Calculated properties

r2SCAN gives RuIO6 (R-3) a volume of 11.2 Å^3/atom.
HSE06 predicts that Ba2GdUO6 (Fm-3m) has a computed lowest direct bandgap of 3.91 eV.
HSE06 predicts that KNa2AlF6 (Fm-3m) has a computed band gap of 7.49 eV.
r2SCAN gives double perovskite Ca2FeWO6 a highest magnetic moment on any atom of 3.50 μB, a μ0M of 0.40 T, a magnitude of the spin polarisation P at the Fermi energy of 100 % and an E(lowest non-FM order) − E(FM) of 5 meV per magnetic atom.
PBEsol predicts that CuTiS2 (R3m) has a formation energy of -1.03 eV/atom.
LDA gives ordered Zn0.75Cd0.25O (Pm-3m) a B0 of 195 GPa.
EAM (force field) gives ZrCu (P4/nmm) a volume of 16.5 Å^3/atom.
r2SCAN+rVV10 predicts that Ca2ZrCl8 (P2_1/c) has a ρ_calc of 2.71 g/cc, an energy relative to competing phases of 40 meV atom⁻¹ and an atomization energy per atom of 4.37 eV/atom.
r2SCAN+rVV10 predicts that RuBi4I2 (I4/m) has a formation energy of -0.22 eV/atom.
r2SCAN+rVV10 gives Cs2GeSe4 (C2/m) a volume of 35.6 Å^3/atom.
r2SCAN gives Sc2Pb (P4/nmm) a computed band gap of 0.00 eV.
PBE0 gives NaLiGeF6 (P312) a net magnetic moment μ of 0.00 Bohr magnetons per atom.
SevenNet-l3i5 (machine-learned potential) gives SbAuPdSn (P3m1) a softest optical mode frequency at q = 0 (negative if unstable) of 39.14 cm^-1.
r2SCAN+U+rVV10 predicts that Rb3Mn2F7 (I4/mmm) has a highest magnetic moment on any atom of 4.23 μB, a μ0M of 0.00 T and an E(lowest non-FM order) − E(FM) of -27 meV per magnetic atom.
r2SCAN predicts that OsAsS (Fdd2) has a formation energy of -0.42 eV/atom.
PBEsol gives WTaC2 (Pmm2) an electron-phonon coupling parameter of 0.661 and an electronic mean free path at T = 300 K of 3.551 nm.
LDA gives GaBAs2 (P-4m2) (+1.2% biaxial strain in the (001) plane) a volume of 17.8 Å^3/atom.
r2SCAN gives NaZnP (P-6m2) (remark: without LO-TO splitting) a highest Γ-point phonon frequency of 349 cm^-1.
PBEsol gives WMoC (P3m1) an average DOS within approximately ±0.2 eV of the Fermi level of 0.474 states/eV per atom, a mean Fermi velocity ⟨vF⟩ of 6.438 10⁵ m/s, a Voigt–Reuss–Hill shear modulus of 164.7 GPa, a modulus of elasticity (Hill average) of 420.7 GPa, a c11 of 532.1 GPa and a c12 of 149.6 GPa.
r2SCAN+rVV10 predicts that MnAs2S4 (C2/c) has a ρ_calc of 3.34 g/cc, an energy relative to competing phases of 63 meV atom⁻¹ and an atomization energy per atom of 3.50 eV/atom.
r2SCAN+rVV10 predicts that I3Cl (Pmmn) has a computed Kane energy EP of the lowest direct interband transition of 0.12 eV.
PBEsol predicts that Cu (Fm-3m) has a ρ_calc of 9.371 g/cc, a mean nearest-neighbour distance of 2.516 angstrom, a unit-cell parameter a of 3.558 angstrom and an avg. NN distance at the Cu site (12 neighbors) of 2.516 angstrom. In the lab, it shows a density of 8940 kg/m³ (annealed) and a = 3.61 Å (cubic).
HSEsol predicts that Li5Te2Cl (Imm2) has a computed lowest direct bandgap of 3.38 eV and a ρ_calc of 3.01 g/cc.
r2SCAN gives TlCuF6 (R-3) a ρ_calc of 6.15 g/cc and an atomization energy per atom of 3.22 eV/atom.